Calculated properties

According to hybrid DFT (HSE06), In6P3SbAs2 (C2/m) has a conventional cell volume (24 atoms) of 541.9 Å³ and a volume per atom of 22.58 Å³. According to vdW-DF2, Al2In4P3Sb2As (R3) has a conventional cell volume (hexagonal axes, 36 atoms) of 1081 Å³ and a volume per atom of 30.03 Å³. At the DFT (PBEsol) level, Cu2CdGeTe4 (Fmm2) shows a unit cell volume (Z = 4) of 899.4 Å³. According to DFT (r2SCAN), Cr7V (Cmmm) has a cell volume (Z = 2) of 184.2 Å³ and a volume per atom of 11.51 Å³.